Simulation summary

crystal; symmetry; method; remark; result
Y3CuO6; P-1; r2SCAN+rVV10; -; total spin moment 0.00 μB per formula unit
tetragonal Mn3Co3Pt2; P-4m2; GGA-PBE; another spin order may be lower; net moment 14.51 μB per formula unit